Formula	Symmetry	Functional	Phonon-limited electrical resistivity at room temperature [μΩ-cm]	Phonon-limited electron mean free path at room temperature [nm]
Fe3CoNi4	P4/mmm, no. 123	phonons alone in PBEsol, with the spins held in order, at 300 K	2.46	56.4